DFT results

compound, space group, system, functional, remark, result
tetragonal Sn4Cu3IrSr2, "P-4m2, No. 115", -, r2SCAN, -, principal component of the electric field gradient at the strontium site -1.12 ×10²¹ V/m²; EFG asymmetry parameter η at the Sr site 0.45; magnitude of e²qQ/h at the Sr site 8.29 MHz; frequency of the uppermost Sr NQR line 1.36 MHz
P-3m1 SnS2(0001) on R-3 Te4O9(0001), -, -, r2SCAN+rVV10 with HSE06 band edges, -, Ev(SnS2) - Ev(Te4O9) 0.270 eV; Ec(SnS2) - Ec(Te4O9) -1.07 eV
Sc2CBi, P63/mmc, -, r2SCAN, -, principal component of the electric field gradient at the bismuth site -79.3 ×10²¹ V/m²; EFG asymmetry parameter η at the Bi site 0.00; magnitude of e²qQ/h at the Bi site 809 MHz; frequency of the uppermost Bi NQR line 135 MHz
orthorhombic Al2InNP2, "Imm2, No. 44", "substitutional Cd on the In site (CdIn), substitution level 1/5", PBEsol, doubtful, total spin moment per cell 0.160 μ_B; highest spin moment of any atom 0.011 μ_B